| formula | space group | theory | electronic permittivity by r2SCAN |
|---|---|---|---|
| InGeS3 | P-31m, trigonal | r2SCAN | 6.58 |
| CuBaLiGeSe4 | I-4, tetragonal | r2SCAN | 6.68 |
| GaBe2CuS4 | I-42m, tetragonal | r2SCAN | 5.99 |
| Sr6YGaB6O18 | R-3, rhombohedral | r2SCAN | 3.06 |